DFT results

Mn1 P1 S3 (C2/m, monoclinic) by r2SCAN0 => magnetic moment 0.00 μB/formula unit
Ni2RhIr2 (Immm) by r2SCAN meta-GGA (remark: the magnetic order is undecided) => total spin moment 1.49 μB per formula unit
Cu$_{7}$InP$_{16}$ (copper indium phosphide) (P1, triclinic) by r2SCAN meta-GGA => magnetic moment 0.00 μB per formula unit
SnHgRb2Te4 (I-42m, #121) by r2SCAN meta-GGA => net moment 0.00 μB per formula unit
Ca3 O2 Te1 (P$\bar{3}$m1, trigonal) by r2SCAN meta-GGA => total magnetic moment per formula unit 0.00 μB
NaLi$_{2}$Cu$_{3}$As$_{2}$ (sodium lithium copper arsenide) (R$\bar{3}$m, rhombohedral) by r2SCAN meta-GGA => magnetic moment 0.00 μB/formula unit
Ta-Nb-Co compound TaNbCo$_{4}$ (P$\bar{3}$m1, trigonal) by DFT (PBEsol) (remark: doubtful: two programs disagree under PBEsol; another spin order may be lower) => net magnetic moment per formula unit 1.17 μB
Ca$_{4}$YO$_{5}$ (calcium yttrium oxide) (I4/m, tetragonal) by r2SCAN meta-GGA => total magnetic moment per formula unit 0.00 μB
Cu1 O2 S1 Si1 (Pmc2$_{1}$, orthorhombic) by vdW-DF-C09 (remark: doubtful: the run may have ended in a false, metastable or unconverged electronic or spin state) => net moment 0.00 μB/formula unit
wurtzite-stannite Cu$_{2}$CdGeS$_{4}$ (Pmn2$_{1}$, orthorhombic) by HSEsol => magnetic moment 0.00 μB/formula unit
KInPaCl6 (P-31c) by r2SCAN+rVV10 => net moment 1.00 μB per formula unit
LiMn$_{3}$Fe$_{2}$O$_{8}$ (lithium manganese iron oxide) (R3m, rhombohedral) by revTPSS (remark: another spin order may be lower) => net moment 12.00 μB per formula unit
Ta-Pt-Ni compound Ta$_{2}$Pt$_{9}$Ni (P4/mmm, tetragonal) by rMGGAC (remark: other calculations of this phase find no net moment) => magnetic moment 1.46 μB/formula unit
Fe6 Ge2 Si1 Sn3 (P3m1, trigonal) by DFT (PBEsol) (remark: another spin order may be lower) => total magnetic moment 8.01 μB/formula unit
Ca1 Mn2 N1 P1 (Cmcm, orthorhombic) by DFT (PBEsol) (remark: other calculations of this phase find no net moment) => magnetic moment per formula unit 1.90 μB
NaHoS$_{2}$ (sodium holmium sulfide) (R$\bar{3}$m, rhombohedral) by r2SCAN meta-GGA (remark: not the ground state) => total spin moment per formula unit 4.0 μB
Mn-Au compound MnAu$_{2}$ (I4/mmm, tetragonal) by revPBE => net moment per formula unit 4.02 μB
Ru-Co-Ag compound Ru$_{2}$CoAg (Pmmm, orthorhombic) by DFT (PBEsol) (remark: another spin order may be lower) => net moment 1.01 μB per formula unit
pyrite-type IrO$_{2}$ by r2SCAN meta-GGA => total magnetic moment 0.6 μB per formula unit
P6 Sn3 Te2 Zn5 (I$\bar{4}$3m, cubic) by r2SCAN meta-GGA => net moment 0.00 μB per formula unit
Co1 F6 O4 Zr3 (Fm$\bar{3}$m, cubic) by r2SCAN meta-GGA => total spin moment per formula unit 0.00 μB
Ru-Ag-Co compound Ru$_{3}$Ag$_{2}$Co$_{7}$ (P3m1, trigonal) by DFT (PBEsol) (remark: another spin order may be lower) => total spin moment per formula unit 10.53 μB
Pu-Pt compound Pu$_{5}$Pt$_{3}$ (P6$_{3}$/mcm, hexagonal) by r2SCAN meta-GGA => net magnetic moment per formula unit 0.00 μB
Gd-Ir compound GdIr (Cmcm, orthorhombic) by r2SCAN meta-GGA (remark: the magnetic order is undecided) => magnetic moment 0.00 μB/formula unit